Crystal & Space group & Functional & Result \\
\hline
BaAg2SnGe & I4mm & r2SCAN meta-GGA & unit-cell volume 249.6 Å³; number of atoms in the cell 10 \\
half-Heusler TiPtGe & F-43m & PET-OMAD-S (machine-learned potential) & cell volume (12 atoms) 207.2 Å³; volume per atom 17.27 Å³ \\